Simulation summary

| compound | space group | system | theory | remark | result |
|---|---|---|---|---|---|
| Ba₂HfS₂Se₂ | I4/mmm, #139 | - | PET-OMat-S (machine-learned potential) | - | shear modulus (Hill average) 27.02 GPa; Young's modulus (Hill average) 69.13 GPa; elastic constant C11 112.4 GPa; elastic constant C12 28.48 GPa; elastic constant C13 25.10 GPa; elastic constant C33 90.49 GPa |
| V₂Pd₅Pt | I4/mmm, #139 | - | SevenNet-l3i5 (machine-learned potential) | not the ground state | shear modulus (Hill average) 71.05 GPa; Young's modulus (Hill average) 189.4 GPa; elastic constant C11 298.8 GPa; elastic constant C12 104.5 GPa; elastic constant C13 158.6 GPa; elastic constant C33 257.9 GPa |
| Rh3P3ICl5 | P31m | - | LDA | - | shear modulus (Hill average) 16.14 GPa; Young's modulus (Hill average) 42.52 GPa; highest zone-centre vibration of the computed cell 601.8 cm⁻¹; energy of mixing from RhPCl2 and RhPI2 in the P3m1 structure 8.733 meV/atom; Poisson's ratio (Hill average) 0.317 |
| Ba₃Al₂Bi₄ | C2/m, #12 | - | SevenNet-l3i5 (machine-learned potential) | - | shear modulus (Hill average) 7.38 GPa; Young's modulus (Hill average) 20.43 GPa; highest zone-centre vibration of the computed cell 197.7 cm⁻¹; Poisson's ratio (Hill average) 0.385; longitudinal speed of sound in a polycrystal 2.487 km/s; transverse speed of sound in a polycrystal 1.077 km/s |
| Hg₂Mg₃S₄Se | R3m, #160 | - | PET-OMat-S (machine-learned potential) | - | shear modulus (Hill average) 17.30 GPa; Young's modulus (Hill average) 46.58 GPa; elastic constant C11 74.84 GPa; elastic constant C12 41.80 GPa; elastic constant C13 35.63 GPa; elastic constant C33 78.89 GPa |
| barium hexafluoroplumbate(IV) | R-3, #148 | - | PET-MAD-S 1.6+D3(BJ) (machine-learned potential) | - | shear modulus (Hill average) 24.53 GPa; Young's modulus (Hill average) 62.25 GPa; elastic constant C11 85.56 GPa; elastic constant C12 25.30 GPa; elastic constant C13 16.30 GPa; elastic constant C33 119.4 GPa |
| ordered Ge₀.₄Si₀.₆ | Imma, #74 | - | r²SCAN | - | shear modulus (Hill average) 64.36 GPa; Young's modulus (Hill average) 154.3 GPa; Poisson's ratio (Hill average) 0.198; Vickers hardness (empirical estimate) 9.718 GPa; longitudinal speed of sound in a polycrystal 6.876 km/s |
| TiNbAl2 | P4/mmm | 3 + 3 superlattice | PET-OMat-S (machine-learned potential) | - | shear modulus (Hill average) 51.53 GPa; Young's modulus (Hill average) 136.1 GPa; elastic constant C11 242.8 GPa; elastic constant C12 49.63 GPa; elastic constant C13 98.78 GPa; elastic constant C33 160.6 GPa |